Simulation summary

With SevenNet-l3i5 (machine-learned potential), we obtain for Os1 Ti2 (No. 164) a lowest zone-centre optic mode frequency (negative when imaginary) of 120.4 cm-1. With HSE06+D3(BJ), we obtain for Zr2SSeTe2 (P3m1) (at 1.5 GPa) (remark: without LO-TO splitting) a highest phonon wavenumber at q = 0 (without LO–TO splitting) of 312 cm-1. With r2SCAN+rVV10, we obtain for amorphous Sb21In20Ge6Se53 (remark: a learned potential made the glass) a mass density ρ_m of 5.436 g/cm³, a modulus of elasticity of 27.208 GPa, an average number of nearest neighbors per atom of 3.273, an average bond distance of 2.692 angstrom and a ΔE_f of -0.334 eV/atom. With r2SCAN meta-GGA, we obtain for SrSc3(BO3)4 (R32) a Sr RMS displacement per axis at 0 K of 0.044 angstrom, a Sc RMS displacement per axis at 0 K of 0.044 angstrom, a B RMS displacement per axis at 0 K of 0.054 angstrom and an O RMS displacement per axis at 0 K of 0.060 angstrom. Calculations on a (100)-oriented surface of Cu1 Na1 O1 (No. 67) with r2SCAN meta-GGA yield an E_vac − E_VBM of 1.58 eV. With r2SCAN meta-GGA, we obtain for Sr2Pd3Zn6 (P-62m) an elastic tensor component C11 of 96.3 GPa, an elastic tensor component C12 of 51.3 GPa, an elastic tensor component C13 of 47.2 GPa, an elastic tensor component C33 of 79.9 GPa and an elastic tensor component C44 of 20.4 GPa. Calculations on TiAs2O7 (C2/c) (at 300 K) with r2SCAN meta-GGA yield a κ_ph of 6.6 W/(m·K), an isotopically pure lattice thermal conductivity of 6.6 W/(m·K), a phonon thermal conductivity for a grain size of 100 nm of 4.5 W/(m·K), a lattice heat diffusivity of 2.9 mm²/s, a C_V per unit volume of 2.32 MJ/(m³ K) and a heat-capacity-weighted mean anharmonic linewidth relative to frequency (%) of 1.7. With r2SCAN with HSE06 band edges, we obtain for a Pd_{Ba} center in Ba1 O6 Pd1 Te1 (No. 149) (chemical potential limit: equilibrium with host decomposition phases) (remark: further charges may be stable) a formation energy in the 0 charge state with the Fermi level at the valence band maximum of 2.68 eV, a formation energy in the -1 charge state with the Fermi level at the valence band maximum of 5.06 eV and a formation energy in the -2 charge state with the Fermi level at the valence band maximum of 8.05 eV. With HSE06 hybrid DFT, we obtain for Rb4 S1 Se1 (No. 123) a calculated band gap E_g of 2.83 eV. Calculations on glassy Mo52Ta26Ti22 with r2SCAN meta-GGA (remark: a learned potential made the glass; some cells are partly ordered) yield a harmonic heat capacity at 500 K of 0.227 J/(g K) and a harmonic heat capacity at 600 K of 0.229 J/(g K). With r2SCAN meta-GGA, we obtain for Br1 Gd1 O4 W1 (No. 2) a nearest-neighbour bond length d(W–O) of 1.76 angstrom, a nearest-neighbour bond length d(Gd–O) of 2.30 angstrom and a nearest-neighbour bond length d(Gd–Br) of 2.93 angstrom. Calculations on a BaAu2O4 (101) [I41/a]/TlInS2 (0001) [P63/mmc] stack with r2SCAN+rVV10 yield a separation work of 1.42 J m⁻², a minimum distance across the interface d_min of 2.20 angstrom and an interfacial dipole shift of 0.407 eV. Calculations on Mo2 Ta1 (No. 164) with r2SCAN meta-GGA yield a DOS(E_F) (with SOC) of 0.48 per eV per atom. Calculations on MgLaPtGe2 (I-4m2) with r2SCAN meta-GGA yield a lowest zone-centre optic mode frequency (negative when imaginary) of 65.59 cm-1. With HSE06 hybrid DFT, we obtain for Rb2NaUCl6 (P21/c) a largest sphere-integrated U moment magnitude of 2.71 Bohr magnetons. With r2SCAN+rVV10, we obtain for BaAl2SnS6 (C2/c) a B/G of 2.38, a v_l of 4.94 km/s, a shear wave velocity of 2.56 km/s, a mean sound speed of 2.87 km/s, a θ_D of 298 K and a minimum lattice contribution to the thermal conductivity of 0.68 W/(m·K). With r2SCAN + spin-orbit coupling, we obtain for electrons in SrSnSi3O9 (P-6c2) a thermopower S with 1e+18 carriers/cm³ at 600 K of -495 μV/K, a thermopower S with 1e+19 carriers/cm³ at 600 K of -299 μV/K and a thermopower S with 1e+20 carriers/cm³ at 600 K of -125 μV/K. Calculations on dhcp Al with PET-MAD-S 1.6 (machine-learned potential) yield a lowest zone-centre optic mode frequency (negative when imaginary) of 92.39 cm-1. With r2SCAN meta-GGA, we obtain for CuIn2 (Fddd) a density of states at the Fermi level of 0.32 per eV per atom. Calculations on In3 Mg1 P5 Sn1 (No. 1) (bands: r2scan, direction: fastest, kelvin: 300, field: 100, length: 50) with Monte Carlo on r2SCAN's valleys yield a maximum of the electron velocity–field curve of 2.04 10⁷ cm/s, a field strength at which the electron drift velocity rises to 90% of its maximum of 12 kV/cm, a field strength at which the electron drift velocity v_d peaks of 17 kV/cm, a percentage fall in electron velocity from its maximum on doubling the field of 33 %, a v_drift (electrons, F = 100 kV/cm) of 0.76 10⁷ cm/s and an average carrier energy for electrons under a 100 kV/cm applied field of 0.586 eV. Calculations on Nb6C5 on a 4H-SiC (0001) substrate with r2SCAN meta-GGA yield an interfacial energy γ of 1.52 J m⁻². With r2SCAN meta-GGA, we obtain for Ca2 Hf1 O4 (No. 55) an average linear thermal expansion coefficient at 100 K of 4.1 ×10⁻⁶ K⁻¹, an average linear thermal expansion coefficient at 200 K of 8.0 ×10⁻⁶ K⁻¹, an average linear thermal expansion coefficient at 300 K of 9.8 ×10⁻⁶ K⁻¹, an average linear thermal expansion coefficient at 400 K of 10.6 ×10⁻⁶ K⁻¹, an average linear thermal expansion coefficient at 500 K of 11.0 ×10⁻⁶ K⁻¹ and an average linear thermal expansion coefficient at 700 K of 11.4 ×10⁻⁶ K⁻¹. Calculations on La2 Mg1 Pt4 Si3 (No. 115) with r2SCAN meta-GGA yield a bulk elastic modulus of 136 GPa. With r2SCAN + spin-orbit coupling, we obtain for alpha-KNO3 (No. 62) a VB spin splitting of 0.00 meV, a spin-splitting parameter α of the valence band of 0.00 eV Å, a SOC-induced conduction-band spin splitting of 0.00 meV and a conduction band spin splitting parameter α_c of 0.00 eV Å.